DFT results

At the GGA-PBEsol level, LuOF [P21/c] shows a unit-cell volume (Z = 4) of 158.2 Å³.
At the GGA-PBEsol level, SnGe [Cm] shows a unit-cell volume of 457.6 Å³, a number of formula units Z of 8 and a volume per atom of 28.60 Å³.